DFT results

Ca2Cl6NaRb (space group R3, No. 146) by r2SCAN+rVV10 → electron effective mass m_n* (density of states) 0.45 mₑ, N_C (300 K) 7.7e+18 cm⁻³, energy offset of the second conduction band from the first 0.62 eV, valence-band hole effective mass 5.4 mₑ, m*_DOS,h 11 mₑ, N_v at 300 K 8.9e+20 cm⁻³
Li2PbS4Si (space group I-42m, No. 121) by r2SCAN → electron effective mass m_n* (density of states) 2.3 mₑ, N_C (300 K) 8.6e+19 cm⁻³, energy offset of the second conduction band from the first 0.45 eV, valence-band hole effective mass 0.59 mₑ, m*_DOS,h 2.6 mₑ, N_v at 300 K 1e+20 cm⁻³
PbC4O4 (space group I41/amd) by r2SCAN → electron effective mass m_n* (density of states) 2.7 mₑ, N_C (300 K) 1.1e+20 cm⁻³, energy offset of the second conduction band from the first 0.00 eV, valence-band hole effective mass 1.2 mₑ, m*_DOS,h 2.9 mₑ, N_v at 300 K 1.3e+20 cm⁻³
O11Sr4Zr4 (space group P1, No. 1) by r2SCAN → electron effective mass m_n* (density of states) 1.8 mₑ, N_C (300 K) 6.2e+19 cm⁻³, energy offset of the second conduction band from the first 0.07 eV, valence-band hole effective mass 1.0 mₑ, m*_DOS,h 3.3 mₑ, N_v at 300 K 1.5e+20 cm⁻³
Cl5ORb2Re (space group I4mm, No. 107) by r2SCAN+rVV10 → electron effective mass m_n* (density of states) 7.8 mₑ, N_C (300 K) 5.4e+20 cm⁻³, energy offset of the second conduction band from the first 0.00 eV, valence-band hole effective mass 2.5 mₑ, m*_DOS,h 5.9 mₑ, N_v at 300 K 3.6e+20 cm⁻³
FeGe2O6Zn (space group C2/c, No. 15) by r2SCAN+U → electron effective mass m_n* (density of states) 0.33 mₑ, N_C (300 K) 4.8e+18 cm⁻³, ΔE to next CB (same spin) 1.78 eV, valence-band hole effective mass 14 mₑ, m*_DOS,h 12 mₑ, N_v at 300 K 1e+21 cm⁻³
CeCl8Na2Sr (space group P2/m, No. 10) by r2SCAN+rVV10 → electron effective mass m_n* (density of states) 36 mₑ, N_C (300 K) 5.3e+21 cm⁻³, energy offset of the second conduction band from the first 0.15 eV, valence-band hole effective mass 3.5 mₑ, m*_DOS,h 7.3 mₑ, N_v at 300 K 5e+20 cm⁻³
AgCa2ScTe4 (space group P2/m, No. 10) by r2SCAN+rVV10 → electron effective mass m_n* (density of states) 1.1 mₑ, N_C (300 K) 3e+19 cm⁻³, energy offset of the second conduction band from the first 0.85 eV, valence-band hole effective mass 0.47 mₑ, m*_DOS,h 0.65 mₑ, N_v at 300 K 1.3e+19 cm⁻³